| formula | symmetry | system | method | remark | result |
|---|---|---|---|---|---|
| double perovskite Sr2NdBiO6 (001) | - | O-terminated, with 2 Sr beneath, from the bulk band edges | r²SCAN | 4f levels left out | surface ionization potential 4.69 eV |
| NaGe2VO6 | C2/c | (110) surface, ending in O over VO, from the bulk band edges | r2SCAN+U | - | surface ionization potential 5.81 eV |
| ZrHgS2 | R-3m | (11-20) surface, 3.6 Å film | BLYP | - | surface ionization potential 4.84 eV |
| Ce2O2Te | I4/mmm | (103) surface | r²SCAN | - | surface ionization potential 2.90 eV |
| Cs3F2Cl | P-3m1 | (10-10) surface, 3.8 Å film | r²SCAN | - | surface ionization potential 5.13 eV |
| MgZn2S3 | Cmc21 | (100) surface | r²SCAN | - | surface ionization potential 6.77 eV |
| potassium pentachlorooxorhenate(V) | No. 62 | (100) surface plane, terminated by a half-occupied layer of Cl, with Cl beneath, from the bulk band edges | r2SCAN+rVV10 | - | surface ionization potential 5.60 eV |
| ordered Sb2Se1.5S1.5 (001) | No. 26 | Se-terminated, with Sb beneath, from the bulk band edges | r2SCAN+rVV10 | - | surface ionization potential 5.32 eV |
| Dy3GaS6 (110) | No. 36 | S-terminated, with Dy, S and S beneath, from the bulk band edges | HSE06 | 4f levels left out | surface ionization potential 6.42 eV |
| Ca2RhNbO6 (001) | No. 14 | Ca2O2-terminated, with 2 O beneath, from the bulk band edges | r²SCAN | - | surface ionization potential 3.37 eV |
| Na2LiGaAs2 | Cmce | (130) surface, ending in Na over As, Na, LiGa, As, Na and As, from the bulk band edges | r²SCAN | - | surface ionization potential 3.18 eV |
| ReN2H (11-20) | No. 160 | - | r2SCAN+rVV10 | - | surface ionization potential 5.16 eV |
| low-barium disilicate (110) | - | O-terminated, with O and SiO beneath, from the bulk band edges | r²SCAN | - | surface ionization potential 7.65 eV |
| Ba4PI5 (100) | No. 12 | 10.1 Å film | HSE06 | - | surface ionization potential 5.13 eV |
| Mg2Zn3S5 | Imm2 | (100) surface, 7.7 Å film | r2SCAN+D4 | - | surface ionization potential 6.45 eV |
| K2In2B2P4O16(OH)2 (001) | No. 2 | O-terminated, with K beneath, from the bulk band edges | r²SCAN | - | surface ionization potential 7.44 eV |
| ordered Mg0.25Cd0.75Te (110) | No. 215 | MgCdTe2-terminated, with Cd2Te2 beneath, from the bulk band edges | HSE06 | - | surface ionization potential 5.90 eV |
| TlAgS | Pbca | (001) surface | r²SCAN | - | surface ionization potential 4.18 eV |
| C40 chromium disilicide (10-11) | - | Si-terminated, with CrSi beneath, from the bulk band edges | r²SCAN | - | surface ionization potential 4.70 eV |
| AsSe2 | - | V_Se^{0} (next to 1 As) in a sheet, 30-atom cell | r²SCAN | doubtful | ionization potential 5.21 eV |
| LiTi2N3 (001) | No. 63 | - | r²SCAN | - | surface ionization potential 5.02 eV |
| chalcopyrite copper gallium ditelluride (110) | No. 122 | - | r²SCAN | - | surface ionization potential 4.88 eV |
| pseudowollastonite-type SrGeO3 | C2/c | (10-1) surface | r²SCAN | - | surface ionization potential 6.63 eV |
| Rb2PBr5 | I4mm | (100) surface, 7.7 Å film | PBEsol | - | surface ionization potential 5.90 eV |